Simulation summary

Within r2SCAN+U, ZnFeCrO₄ spinel (space group No. 74) (at T = 600 K) is found to have a median free path (heat carriers) of 81 nm, a median speed (heat carriers) of 3.6 km/s and a median lifetime (heat carriers) of 17 ps.
Within r2SCAN meta-GGA, MgGa₂SiN₄ (space group No. 31) is found to have a formation energy of -1.00 eV per atom.